DFT results

When LiSr2AsO in P4/mmm is calculated with PBEsol+D3(BJ), the unit cell volume is 99.85 Å³ and the number of atoms in the cell is 5.

We ran HSE06 on La2ZnO2 in I4/mmm and found that its unit cell volume is 220.9 Å³ and its number of atoms in the cell is 10.

We ran PET-OMAD-S+D3(BJ) (machine-learned potential) on AlGa2S3 in Cm and found that its unit cell volume is 484.5 Å³ and its number of atoms in the cell is 24.

We ran PBEsol on Hg2SSe in Pmc21 and found that its unit cell volume is 217.9 Å³ and its number of atoms in the cell is 8.

We ran PBE on Y2MgPd2 in P4/mbm and found that its unit cell volume is 225.5 Å³, its number of formula units Z is 2 and its volume per atom is 22.55 Å³.

We ran revPBE on AgPt in P4/mmm and found that its unit cell volume is 33.70 Å³ and its number of formula units Z is 1.

When In3Al3As2Sb4 in P3m1 is calculated with PET-OMAD-S (machine-learned potential), the unit cell volume (12 atoms) is 355.8 Å³.

When BaAu2P4 in I4/mmm is calculated with r2SCAN, the unit cell volume (14 atoms) is 304.2 Å³.

We ran LDA on MgZn2HgSe4 in Pmm2 and found that its unit cell volume is 196.1 Å³, its number of atoms in the cell is 8 and its volume per atom is 24.52 Å³.

When NbAu2Zn in Fm-3m is calculated with r2SCAN, the unit cell volume (16 atoms) is 269.7 Å³.

We ran optB88-vdW on Pb2Si3CGe4 in Cm and found that its unit cell volume is 450.0 Å³, its number of formula units Z is 2 and its volume per atom is 22.50 Å³.

We ran PBEsol on Sn3PbO8 in Immm and found that its unit cell volume is 304.3 Å³ and its number of formula units Z is 2.

When CuPt-ordered InGaSb2 is calculated with PET-MAD-S 1.6 (machine-learned potential), the unit cell volume (hexagonal axes, 12 atoms) is 384.0 Å³.

When half-Heusler ZrNiGe is calculated with r2SCAN, the unit cell volume (12 atoms) is 200.9 Å³ and the volume per atom is 16.74 Å³.

When InGaTe2 in I4/mcm is calculated with r2SCAN, the unit cell volume is 494.3 Å³, the number of atoms in the cell is 16 and the volume per atom is 30.89 Å³.

We ran RPBE on Ag2In2GeSe6 in Cc and found that its unit cell volume is 1311 Å³, its number of formula units Z is 4 and its volume per atom is 29.79 Å³.

When CrTi6C4Al in P-6m2 is calculated with PBE, the unit cell volume (12 atoms) is 150.1 Å³.

We ran r²SCAN+rVV10 on YBr4 in C2/m and found that its unit cell volume is 800.4 Å³, its number of atoms in the cell is 20 and its volume per atom is 40.02 Å³.

We ran r2SCAN on LaIrC2 in Amm2 and found that its unit cell volume is 121.6 Å³ and its number of atoms in the cell is 8.

When delafossite AgAlO2 in R-3m is calculated with SevenNet-0 (machine-learned potential), the unit cell volume (hexagonal axes) is 137.0 Å³ and the number of formula units Z is 3.

When TiTa2NiSi4 in Pm is calculated with SevenNet-l3i5 (machine-learned potential), the unit cell volume (Z = 1) is 118.5 Å³.

We ran r2SCAN on alpha-CuInSe2 and found that its unit cell volume is 393.0 Å³ and its number of formula units Z is 4.

We ran rev-vdW-DF2 on CsGaSe2 in C2 (remark: doubtful: it relaxed to a cell whose proportions differ from the given one's by over 8%) and found that its unit cell volume is 582.0 Å³, its number of formula units Z is 4 and its volume per atom is 36.38 Å³.

We ran PET-OMAD-S (machine-learned potential) on Nb2Rh2InSb in I-42d and found that its unit cell volume is 459.2 Å³ and its number of atoms in the cell is 24.

When Au3CuIn2 in P3m1 is calculated with PBEsol, the unit cell volume (Z = 1) is 108.7 Å³.

We ran EAM (force field) on C36 TaCo2 in P63/mmc and found that its unit cell volume (Z = 8) is 312.4 Å³.

We ran r²SCAN+rVV10 on LiBaYBr6 in P-31c and found that its unit cell volume (18 atoms) is 603.9 Å³.

When W2S3O3 in C2/m is calculated with HSE06 (remark: doubtful: it relaxed to a cell whose proportions differ from the given one's by over 8%), the unit cell volume is 370.9 Å³, the number of formula units Z is 2 and the volume per atom is 23.18 Å³.

When TiZn3 in P6_3/mmc is calculated with MACE-MPA-0 (machine-learned potential), the unit cell volume is 119.5 Å³ and the number of formula units Z is 2.

When CdSnMgO3 in Pmm2 is calculated with PET-OMat-S (machine-learned potential), the unit cell volume is 219.0 Å³ and the number of formula units Z is 2.

When Ca4Zn2Cd2AsP3 in Pm is calculated with MACE-MPA-0 (machine-learned potential), the unit cell volume is 283.9 Å³ and the number of formula units Z is 1.

When KLuTi2O6 in Amm2 is calculated with MACE-MPA-0 (machine-learned potential), the unit cell volume is 242.9 Å³, the number of atoms in the cell is 20 and the volume per atom is 12.15 Å³.